First-principles data

| Crystal | Space group | Method | Result |
|---|---|---|---|
| Ta4O7Cl5 | Pmmm | r2SCAN | unit cell volume 958.4 Å³; number of atoms in the cell 32; volume per atom 29.95 Å³ |
| A15 GaV3 | - | MACE-MPA-0 (machine-learned potential) | unit cell volume 109.3 Å³; number of formula units Z 2; volume per atom 13.66 Å³ |